Formula  Space group  System  Method  Remark  Result
La4AsP2N  Cmcm, no. 63  -  r²SCAN+rVV10 shifted to the HSE06 gap  -  refractive index at 589 nm for light polarized along a 3.29; refractive index at 589 nm for light polarized along b 3.51; refractive index for 589 nm light polarised parallel to the c-axis 3.82
Bi4Te3(10-14) on a rubidium tetrachlorozincate (011) substrate  -  -  r²SCAN+rVV10  -  separation work 0.18 J/m²; shortest nearest-neighbour distance across the interface 3.19 Å; interface dipole 0.70 eV
KVO2(SO4)  P212121  -  DFT-r2SCAN  -  shear modulus 15.5 GPa; Young's modulus (Y) 39.4 GPa; Poisson's coefficient ν 0.28; density 2.89 g cm⁻³; bulk modulus −V(∂P/∂V) 27.7 GPa; Ranganathan–Ostoja-Starzewski anisotropy index 0.59
TiP3TeO12  R3c, no. 161  -  DFT-r2SCAN  -  Fermi-level DOS projected onto Ti 3d orbitals (per eV per Ti atom) 0.019; Fermi-level DOS projected onto P 3p orbitals (per eV per P atom) 0.014; Fermi-level DOS projected onto Te 5s orbitals (per eV per Te atom) 0.47; Fermi-level DOS projected onto Te 5p orbitals (per eV per Te atom) 0.018; Fermi-level DOS projected onto O 2p orbitals (per eV per O atom) 0.061
HfGeO4  I41/a  -  B3LYP  -  second-order elastic constant C33 307 GPa; second-order elastic constant C44 80.0 GPa; second-order elastic constant C66 121 GPa
Pr6SiN4  Cmcm, no. 63  -  DFT-r2SCAN  4f levels left out  theoretical band-gap energy 0.00 eV
Sr5Mo2N7  P-1  Sr vacancy, site 2i at 0.1 0.21 0.42  r²SCAN with HSE06 band edges  further charges may be stable  ZPL position for electron capture by a center of charge -1 1.08 eV; Franck–Condon shift for electron capture at charge -1 0.45 eV; average phonon energy for electron capture in charge state -1 71 meV; Huang–Rhys factor (lower bound) for electron capture in the -1 charge state 6.3; classical electron capture barrier ΔE_b (initial charge -1) 0.22 eV; free-to-bound emission peak (radiative electron capture, initial q = -1) 0.63 eV
MgCdTe2  Amm2  -  r²SCAN+rVV10  -  cadmium 4d occupation number per atom 10; occupied Cd 4d band center relative to the valence band maximum -8.24 eV; tellurium 5s occupation number per atom 1.9; occupied Te 5s band center relative to the valence band maximum -10.47 eV; tellurium 5p occupation number per atom 5.1; occupied Te 5p band center relative to the valence band maximum -1.77 eV
AgCuIn2Sn2S8  Imm2, no. 44  -  DFT-r2SCAN  -  atomic volume 21.7 Å³/atom
Sc2AgGa  P4/mmm  (110) surface, 11.7 Å film  r²SCAN+SOC  -  N(E) within ~0.2 eV of E_F 0.771 states/eV per atom
MnFe2Pt2Ni5  P4mm, no. 99  -  optB88-vdW  -  N(E) within ~0.2 eV of E_F 1.330 states/eV per atom; electron spin polarization in an energy window around E_F -34.09 %; maximum local spin moment 3.151 μB
CaBe2Ge2-type LaIr2Si2  -  neutral Ir vacancy defect (Vac_Ir), 2c site (0.25, 0.25, 0.63), under Ir-rich conditions  DFT-r2SCAN  -  ΔE_f 2.32 eV
wurtzite GaN  P63mc  C on N's site next to interstitial H  DFT-r2SCAN  -  complex binding energy for C_N^-1 + H_i^+1 -> (C_N-H_i)^0 (positive if bound) 1.25 eV
ZnTiSb2O6  R3  -  r²SCAN+rVV10  -  net magnetization 0.00 μB per atom
Ru2Si on Si(111), with segregated Zn  -  -  DFT-r2SCAN  -  interfacial energy 0.25 J/m²
BaAg2SiTe3Se  P1, no. 1  p-type conduction  r²SCAN + SOC  The undoped crystal's own electrons and holes change the coefficient by 10 μV/K or more up to 10¹⁹ per cm³ at 600 K and up to 10¹⁹ at 900 K, and the second set's often at heavier doping and lower temperature too. Those values hang on the gap, and on giving electrons and holes the same relaxation time. r2SCAN usually makes a gap too narrow. HSE06 gives these bands a gap of 0.55 eV  S (900 K, doping 1e+18 cm⁻³) 39 μV K⁻¹; S (900 K, doping 1e+19 cm⁻³) 145 μV K⁻¹; S (900 K, doping 1e+20 cm⁻³) 132 μV K⁻¹
La2PS  R-3m, no. 166  -  r²SCAN+rVV10  -  V_zz(La) 0.63 ×10²¹ V/m²; EFG asymmetry (La) 0.00; absolute value of the nuclear quadrupole coupling constant of lanthanum 3.15 MHz; position of the highest-frequency peak in the lanthanum NQR spectrum 0.676 MHz; V_zz(P) 0.49 ×10²¹ V/m²; EFG asymmetry (P) 0.00
Co2Pt2NiAl  P4mm  (110) surface, 5.7 Å film  HSE03  -  N(E) within ~0.2 eV of E_F 0.353 states/eV per atom; electron spin polarization in an energy window around E_F -8.14 %; maximum local spin moment 2.590 μB
Cd2SnSe2S2  P1, no. 1  -  DFT-HSE06  -  density 4.838 g cm⁻³; mean distance to the closest neighbouring atom 2.489 Å; lattice parameter along the a axis 5.729 Å; b-axis lattice constant 5.770 Å; c-axis length 7.077 Å; average nearest-neighbor distance around Se (CN = 3) 2.626 Å
ZrZn5  Cmmm, no. 65  -  DFT-r2SCAN  -  bulk modulus K 101 GPa
AgBS2  R3c, no. 161  -  DFT-r2SCAN  signs depend on the cell's orientation  SHG coefficient d22 17.0 pm/V; SHG coefficient d31 -9.83 pm/V; SHG coefficient d33 -2.29 pm/V
BaSr4Te5  C2/m  -  DFT-PBEsol  -  average nearest-neighbor distance around Sr (CN = 6) 3.320 Å
YAu5  F-43m, no. 216  -  AM05+U  -  N(E) within ~0.2 eV of E_F 0.499 states/eV per atom
TiAs  P-6m2, no. 187  -2% biaxial strain parallel to (0001)  PBEsol+DMFT  -  largest persistent d-electron local moment in the paramagnet 0.313 μB; largest equal-time local magnetic moment of any d shell 1.629 μB; ratio of the quasiparticle effective mass to the band mass 1.268